crystal, symmetry, method, remark, result
orthorhombic Cu1 Ge1 N1 O1, "Pmc21, orthorhombic", HSE06, -, volume of the conventional unit cell (8 atoms) 107.8 Å³; volume per atom 13.47 Å³
trigonal Fe8 Nb3 Zn1, "P3m1, trigonal", HISS, not the ground state; doubtful, conventional cell volume 171.9 Å³; number of atoms in the cell 12; volume per atom 14.33 Å³